{"compound": "Ba2AuTe2F2", "space_group": "P-4m2", "system": "at T = 300 K", "method": "r2SCAN+rVV10", "remark": "metallic, and in good metals electrons carry most of the heat; the lattice part leaves out scattering by electrons, so may be too high", "lattice thermal conductivity [W/m·K]": 1.4, "phonon thermal conductivity of the isotopically pure crystal [W/m·K]": 1.4, "lattice thermal conductivity including grain-boundary scattering (100 nm grains) [W/m·K]": 0.95, "lattice thermal diffusivity αL [mm²/s]": 0.94, "heat capacity at constant volume (Cv) [MJ/(m³ K)]": 1.53, "heat-capacity-weighted anharmonic phonon linewidth as a percentage of frequency": 4.1}
{"compound": "wolframite InTaO4", "space_group": "P2/c", "system": "holes", "method": "r2SCAN + spin-orbit coupling", "thermoelectric power (TEP) at 300 K with doping of 1e+18 per cubic centimetre [uV/K]": 698, "thermoelectric power (TEP) at 300 K with doping of 1e+19 per cubic centimetre [uV/K]": 500, "thermoelectric power (TEP) at 300 K with doping of 1e+20 per cubic centimetre [uV/K]": 309, "thermoelectric power (TEP) at 300 K with doping of 1e+21 per cubic centimetre [uV/K]": 159}
{"compound": "Nd3AgSiS7", "space_group": "P6_3", "method": "r2SCAN shifted to the HSE06 gap", "refractive index at 589 nm (E ⊥ c)": 2.73, "refractive index along the c axis at 589 nm": 2.67}
{"compound": "Cs2AuBi", "space_group": "P2_1/m", "method": "r2SCAN", "theoretical band gap Eg [eV]": 0.90}
{"compound": "EuB2H6", "space_group": "C2/m", "method": "r2SCAN shifted to the HSE06 gap", "n (λ = 589 nm, E at 49° to c)": 1.95, "index of refraction at 14° to the a-axis for a wavelength of 589 nm": 2.05, "refractive index along the b axis at 589 nm": 2.05}
{"compound": "Y2As4O9", "space_group": "P-1", "method": "r2SCAN", "2p-projected electron count per O site in the occupied bands": 4.9, "occupied O 2p band center relative to the valence band maximum [eV]": -3.14}
{"compound": "LiBaCuAs2", "space_group": "I-4m2", "method": "r2SCAN", "imaginary part of the interband dielectric function at 0.5 eV": 8.2, "imaginary part of the interband dielectric function at 0.75 eV": 9.2, "imaginary part of the interband dielectric function at 1 eV": 9.0, "imaginary part of the interband dielectric function at 1.25 eV": 8.6, "imaginary part of the interband dielectric function at 1.5 eV": 9.6, "imaginary part of the interband dielectric function at 2 eV": 12}
{"compound": "Ti2S", "space_group": "Pnma", "experiment": "Ti2S (Pnnm): band gap 0 eV (metallic, no gap)", "method": "HSE06", "theoretical band gap Eg [eV]": 0.00}
{"compound": "Nb2FeRuAs2", "space_group": "Pm", "method": "r2SCAN", "energy separation ΔE to the next valence band [eV]": 0.04}
{"compound": "GaVO3", "space_group": "Cmcm", "method": "r2SCAN+U", "effective electron mass in the b direction [m_e]": 1.8, "electron effective mass along c [m_e]": 2.0, "me* along a [m_e]": 2.3}
{"compound": "La3Al5O12 garnet", "method": "HSE06", "theoretical Eg (direct) [eV]": 5.24, "theoretical electronic band gap Eg with SOC included [eV]": 5.23, "mass density [g cm⁻³]": 5.21, "signed distance to the hull of all other phases (positive above) [meV atom⁻¹]": 55}
{"compound": "Ta4FeZn", "space_group": "P4/mcc", "method": "PBEsol", "density of states within about 0.4 eV of the Fermi energy [states/eV per atom]": 1.062}
{"compound": "CaCu2Au4", "space_group": "I4/mmm", "method": "r2SCAN", "mean atomic volume [Å³/atom]": 17.6}
{"compound": "C2H3N5O2", "space_group": "P2_1/c", "method": "r2SCAN+rVV10", "hole band mass in a direction inclined at 4° to [001] [m_e]": 16, "hole mass along the b-axis [m_e]": 22, "mh at 4° to the (100) plane normal [m_e]": 40}
{"compound": "θ-Al2O3", "system": "Ga–Mg complex (Ga_Al–Mg_Al)", "method": "HSE06", "binding energy (> 0 is attractive) for Fermi level at the valence band maximum [eV]": -0.01, "binding energy (> 0 is attractive) for Fermi level in the middle of the gap [eV]": -0.01, "binding energy (> 0 is attractive) for Fermi level at the conduction band minimum [eV]": -0.01, "binding energy (> 0 is attractive) for neutral pair from neutral constituents [eV]": -0.01}
{"compound": "TlInCl2", "space_group": "P4/mmm", "method": "r2SCAN+rVV10", "magnetic moment [μB/atom]": 0.00}